{"formula": "In₆IrO₁₂", "sg": "#148", "xc": "DFT (r2SCAN)", "m_n* parallel to the (001) plane [m₀]": 9.3, "m_e*[001] [m₀]": 15}
{"formula": "CsK₂CaBr₅", "sg": "#71", "xc": "r2SCAN+rVV10", "m_e*[001] [m₀]": 0.39, "conduction-band effective mass along a [m₀]": 0.40, "m_e*[010] [m₀]": 0.44}
{"formula": "NH4VBr3", "sg": "P63", "xc": "r2SCAN+U+rVV10", "m_n* parallel to the (001) plane [m₀]": 4.6, "m_e*[001] [m₀]": 15}
{"formula": "Ca₃Al₃SbSi₂O₁₄", "sg": "#150", "xc": "DFT (r2SCAN)", "m_n* parallel to the (001) plane [m₀]": 0.54, "m_e*[001] [m₀]": 0.54}
{"formula": "LiBaSF", "sg": "#129", "xc": "DFT (r2SCAN)", "m_n* parallel to the (001) plane [m₀]": 0.78, "m_e*[001] [m₀]": 0.84}
{"formula": "CsCrSnSe₄", "sg": "#6", "xc": "r2SCAN+rVV10", "conduction-band effective mass along a [m₀]": 0.33, "m_e*[010] [m₀]": 0.51, "m_e* (⊥ ab) [m₀]": 6.5}
{"formula": "Ca₂CrF₈", "sg": "#2", "xc": "r2SCAN+U", "effective mass of electrons at an angle of 5° to the crystallographic b axis [m₀]": 12}
{"formula": "Li₂AgAsS₄", "sg": "#121", "xc": "DFT (r2SCAN)", "m_n* parallel to the (001) plane [m₀]": 0.63, "m_e*[001] [m₀]": 1.4}
{"formula": "K₂SnSb₂Se₆", "sg": "#147", "xc": "r2SCAN+rVV10", "m_n* parallel to the (001) plane [m₀]": 0.45, "m_e*[001] [m₀]": 0.67}
{"formula": "FrLi₂Bi", "sg": "#59", "xc": "r2SCAN+rVV10", "m_e*[010] [m₀]": 0.14, "m_e*[001] [m₀]": 0.14, "conduction-band effective mass along a [m₀]": 0.15}
{"formula": "Co2CrV3(PO4)6", "sg": "P1", "xc": "r2SCAN+U", "electron effective mass at 11° from the c axis [m₀]": 15, "electron effective mass at 10° from the normal to the bc plane [m₀]": 25, "electron effective mass at 14° from the normal to the ac plane [m₀]": 35}
{"formula": "C2H6Ag2N12", "sg": "C2/c", "xc": "r2SCAN+rVV10", "m_e*[010] [m₀]": 7.8, "m_e*[001] [m₀]": 12}
{"formula": "Mg₂TeO₅", "sg": "#15", "xc": "DFT (r2SCAN)", "m_e*[010] [m₀]": 0.43, "electron mass 2° off the ab-plane normal [m₀]": 0.47, "effective electron mass at 2° to the a direction [m₀]": 0.56}
{"formula": "Mo₂SBr₂", "sg": "#63", "xc": "r2SCAN+rVV10", "m_e*[010] [m₀]": 0.93, "m_e*[001] [m₀]": 0.95, "conduction-band effective mass along a [m₀]": 34}
{"formula": "KHTeOF₄", "sg": "#4", "xc": "DFT (r2SCAN)", "electron effective mass at 21° from [101] [m₀]": 0.90, "electron effective mass at 3° from [10−1] [m₀]": 0.92, "m_e*[010] [m₀]": 4.5}
{"formula": "C₄H₅N", "sg": "#62", "xc": "r2SCAN+rVV10", "m_e*[010] [m₀]": 0.87, "m_e*[001] [m₀]": 1.8, "conduction-band effective mass along a [m₀]": 3.0}
{"formula": "K₂WBr₄F₂", "sg": "#12", "xc": "r2SCAN+U+rVV10", "effective electron mass at 4° to the a direction [m₀]": 21, "m_e*[010] [m₀]": 46}
{"formula": "LiH₂As₃O₉", "sg": "#14", "xc": "DFT (r2SCAN)", "electron effective mass at 12° from the c axis [m₀]": 0.52, "m_e*[010] [m₀]": 0.56, "electron effective mass at 12° from the normal to the bc plane [m₀]": 0.80}
{"formula": "CoMn₃O₈", "sg": "#166", "xc": "r2SCAN+U", "m_n* parallel to the (001) plane [m₀]": 4.6, "m_e*[001] [m₀]": 3.1}
{"formula": "CuScOTe", "sg": "#129", "xc": "DFT (r2SCAN)", "m_n* parallel to the (001) plane [m₀]": 2.3, "m_e*[001] [m₀]": 0.85}